Crystal, Space group, System, Functional, Remark, Formation energy with the Fermi level at midgap [eV]
Ba2SrO3, Immm, "substitutional Dy on the Sr site (Dy(Sr)), in the growth that favours it most", r2SCAN with HSE06 band edges, further charges may be stable, -1.33
Au2O(SeO3)2, Pba2, "S on O's site, site 2a at 0 0 0.69, in equilibrium with the phases into which the crystal would decompose", r2SCAN+rVV10 with HSE06 band edges, further charges may be stable, 4.80
MgZnO2, P3m1, "Tm on Zn's site, in the growth that favours it most", r2SCAN with HSE06 band edges, -, 0.04
Hf2(CN2)N2, P-3m1, "Hf interstitial (Hf(i)), in equilibrium with the phases into which the crystal would decompose", r2SCAN with HSE06 band edges, -, 6.88